| compound | space group | theory | result |
|---|---|---|---|
| Zr2PbSiO8 | I-4, no. 82 | MACE-MPA-0+D3(BJ) (machine-learned potential) | unit cell volume 272.0 Å³; number of atoms in the cell 24 |
| Ga8AsN7 | P3m1 | PET-OMat-S (machine-learned potential) | unit-cell volume 207.6 Å³; number of atoms in the cell 16 |
| K5LiF6 | P-3m1, no. 164 | PW91 | conventional cell volume 213.2 Å³; number of atoms in the cell 12 |
| Ni | Fm-3m | DFT-LDA | unit cell volume (4 atoms) 40.10 Å³ |
| NbMo3Se8 | Pmm2 | r2SCAN+D3(BJ) | volume of the conventional unit cell (12 atoms) 249.1 Å³ |
| SrAgAuSnSe4 | C2, no. 5 | GGA-PBEsol | unit-cell volume (16 atoms) 423.9 Å³ |
| Li2GaAlO4 | P2/m, no. 10 | GGA-PBE | cell volume V 69.84 Å³; number of formula units Z 1; volume per atom 8.730 Å³ |
| Sn4O(PO4)2 | P2_1, no. 4 | r2SCAN+rVV10 | unit-cell volume (Z = 2) 462.9 Å³; volume per atom 15.43 Å³ |